Computed values

r²SCAN+U predicts that K2CoF4 (C2/m) has a √⟨u_a²⟩ of K at 298 K of 0.134 Å, an rms vibrational amplitude of K in the b direction at 298 K of 0.134 Å, a 298 K rms displacement ⟨u_c²⟩^(1/2) of potassium atoms of 0.117 Å, a √⟨u_a²⟩ of Co at 298 K of 0.081 Å, an rms vibrational amplitude of Co in the b direction at 298 K of 0.078 Å and a 298 K rms displacement ⟨u_c²⟩^(1/2) of cobalt atoms of 0.097 Å.
r²SCAN+rVV10 predicts that a film of BiOF(001) [P4/nmm] on PtP2(100) [Pa-3] has a work of separation per unit area of 0.362 J/m2, a minimum interfacial distance of 1.73 Å and an interface dipole potential step ΔV of -1.06 eV.
DFT (r2SCAN) gives ZrSn2O6 (P-31m) an energy separation between the two highest valence bands of 0.00 eV.
DFT (PBEsol) predicts that AlGa3P2As2 (P3m1) (uniaxial ε_[1-100] = +2.4%, ε⊥ = 0) has a lowest optical-branch frequency at the BZ center (negative for an imaginary mode) of 49.47 cm^-1.
DFT (r2SCAN) gives Sn5La4Ge2 (P2/m) an average QTAIM atomic volume of La of 24.7 Å3, an average QTAIM atomic volume of Sn of 32.6 Å3 and an average QTAIM atomic volume of Ge of 26.2 Å3.
DFT (r2SCAN) gives Au4CuRb7O2 (Immm) a Vzz at the Cu nucleus of -10.9 ×10²¹ V/m², an asymmetry parameter of the electric field gradient at Cu of 0.05, a magnitude of CQ(Cu) of 57.8 MHz, a highest nuclear quadrupole resonance frequency of copper of 28.9 MHz, a Vzz at the O nucleus of 5.33 ×10²¹ V/m² and an asymmetry parameter of the electric field gradient at O of 0.09.
DFT (PBEsol) predicts that In4BNP4 (R3m) has a mean atomic volume of 20.4 Å^3/atom.
DFT (r2SCAN) gives In2AuPd8 (C2/m) an ε2^inter(3 eV) of 10 and an ε2^inter(5 eV) of 5.4.
DFT (r2SCAN) gives PtRh (R-3m) a calculated band gap including spin-orbit coupling of 0.00 eV.
DFT (r2SCAN) predicts that AlCo2Ge2 (P-3m1) (+1% (0001) biaxial strain) has a lowest optical-branch frequency at the BZ center (negative for an imaginary mode) of 146.6 cm^-1.
DFT (r2SCAN) gives BiGa3Au4Ba2 (P-4m2) a Fermi-level DOS including spin-orbit effects of 0.48 per eV per atom.
r²SCAN+SOC predicts that mobile electrons in TaRhO4 (I4_1md) (remark: The undoped crystal's own electrons and holes change the coefficient by 10 μV/K or more up to 10¹⁸ per cm³ at 900 K, and the second set's often at heavier doping and lower temperature too. Those values hang on the gap, and on giving electrons and holes the same relaxation time. r2SCAN usually makes a gap too narrow. HSE06 gives these bands a gap of 2.72 eV) has a thermopower at 300 K for a doping level of 1e+18 cm⁻³ of -656 uV/K, a thermopower at 300 K for a doping level of 1e+19 cm⁻³ of -458 uV/K, a thermopower at 300 K for a doping level of 1e+20 cm⁻³ of -263 uV/K and a thermopower at 300 K for a doping level of 1e+21 cm⁻³ of -97 uV/K.
r²SCAN+rVV10 predicts that CdCuKS2 (P2/c) has an average QTAIM atomic volume of K of 21.4 Å3, an average QTAIM atomic volume of Cu of 17.9 Å3, an average QTAIM atomic volume of Cd of 18.6 Å3 and an average QTAIM atomic volume of S of 31.3 Å3.
mTASK gives GaSb (P4_2/mnm) a calculated minimum vertical band gap of 0.692 eV. In experiments on GaSb (ZnS type, F-43m), the band gap is 0.7 eV (298 K).
DFT (LDA) predicts that CuNb5 (P4/mmm) has a calculated bandgap of 0.00 eV.
DFT (r2SCAN) predicts that Y2O5C (Ama2) has an enthalpy of formation of -3.06 eV/atom.
DFT (LDA) gives InV5C2 (Immm) a calculated bandgap of 0.00 eV.
DFT (r2SCAN) predicts that Fe3Sb (Fm-3m) has a shear modulus of elasticity of 37.8 GPa, a Young's modulus E of 104 GPa, a Poisson's ratio (μ) of 0.37, a ρ_calc of 8.88 g/cc, a bulk modulus B of 133 GPa and a universal anisotropy of 8.2.
DFT (r2SCAN) gives MgCu2-type Ni2Sc a max. phonon frequency of 331 cm^-1, an average phonon wavenumber of 191 cm^-1, a Debye temp. (from avg. phonon frequency) of 367 K, a widest gap in the phonon density of states of 0 cm^-1, a zero-point vibrational energy of 35.5 meV atom⁻¹ and an isochoric specific heat capacity (298 K) of 0.427 J g⁻¹ K⁻¹.
r²SCAN+rVV10 gives a nanosheet of Sn5CdO6 (+0.8% in-plane biaxial strain) a calculated minimum vertical band gap of 1.802 eV.
r²SCAN+rVV10 predicts that RbNI (P2_1/c) has a Vzz at the Rb nucleus of 1.66 ×10²¹ V/m², an asymmetry parameter of the electric field gradient at Rb of 0.28, a magnitude of CQ(Rb) of 5.35 MHz, a highest nuclear quadrupole resonance frequency of rubidium of 2.71 MHz, a Vzz at the N nucleus of -11.2 ×10²¹ V/m² and an asymmetry parameter of the electric field gradient at N of 0.00.
DFT (r2SCAN) predicts that SnY2Si (Amm2) has an ε2^inter(3 eV) of 15 and an ε2^inter(5 eV) of 9.7.
DFT (r2SCAN) gives VCrB4 (Immm) a slope of ln(magnetic moment) vs. ln(volume) of 3.13 and a bulk modulus B of 224 GPa.
r²SCAN+U predicts that SrFeO3 (C2221) has a mh* along b of 1.1 m₀, a hole effective mass along a of 3.8 m₀ and a c-axis hole effective mass of 4.0 m₀.
MACE-MPA-0 (machine-learned potential) gives Mn2La2O3Te2 (I4/mmm) (-0.8% (100) biaxial strain) a lowest optical-branch frequency at the BZ center (negative for an imaginary mode) of 70.70 cm^-1.
DFT (r2SCAN) gives Au2CuLa8 (C2/m) an ε2^inter(3 eV) of 8.1 and an ε2^inter(5 eV) of 5.0.
DFT (r2SCAN) predicts that V2TaGe6 (C222) (remark: metallic, and in good metals electrons carry most of the heat) has an electronic thermal conductivity κe at 300 K estimated using the Wiedemann-Franz law of 9.9 W/mK, a bulk-to-shear modulus ratio of 1.33, a longitudinal speed of sound of 5.83 km s⁻¹, a transverse speed of sound of 3.58 km s⁻¹, an average sound velocity of 3.95 km s⁻¹, a Debye temperature θD of 476 K and a glass limit of κ_lat of 1.2 W/mK.
DFT (r2SCAN) predicts that GaCu2Ti3 (P4/mmm) has a largest local spin moment inside an integration sphere of 0.71 Bohr magnetons.
hybrid DFT (HSE06) gives the arsenic-nitrogen pair (AsGe–NO) in argutite (GeO2) a spin magnetic moment in the +1 charge state of 1 Bohr magnetons and a spin magnetic moment in the 0 charge state of 0 Bohr magnetons.
r²SCAN with HSE06 band edges predicts that nitrogen substituting for oxygen (NO) in hexagonal perovskite Ta4Ba5O15 (crystallographic site 3e, x/a = 0.5, y/b = 0, z/c = 0) has an emission FWHM at 300 K for electron capture in charge state 0 of 0.68 eV.
DFT (r2SCAN) predicts that NiNbB3 (Cmcm) has an elastic stiffness constant C44 of 80.3 GPa.
PBEsol+SOC predicts that ZnMoV2 (P4/nmm) has a mean density of states in a window of roughly ±0.2 eV centred on EF of 0.918 states/eV per atom, a highest spin moment of any atom of 0.803 Bohr magnetons and a largest single-atom μ_orb (magnitude) of 0.020 Bohr magnetons.